Computed values

compound  symmetry  functional  result
Rh₂GaGe  Fm3̄m  PBEsol  unit cell volume 219.7 Å³; number of formula units Z 4; volume per atom 13.73 Å³
Pb₂(SO₄)F₂  C2/c  r2SCAN+rVV10  unit cell volume 512.6 Å³; number of formula units Z 4